Calculated properties

- cubic Al₄P₃N (space group P4̄3m): WC empirically predicted hardness H_V 8.308 GPa, longitudinal sound velocity v_l (polycrystalline) 8.315 km s⁻¹, shear sound speed (polycrystalline) 4.633 km s⁻¹, θ_D from the mean sound velocity 592.7 K